DFT results

Calculations on hexagonal In2 Se1 Te1 in #187 with vdW-DF2 yield a conventional cell volume of 299.6 Å³ and a number of formula units Z of 2.

Calculations on tetragonal Al1 Ba2 O1 Sr1 in #123 with PBEsol yield a conventional cell volume of 148.4 Å³, a number of atoms in the cell of 5 and a volume per atom of 29.68 Å³.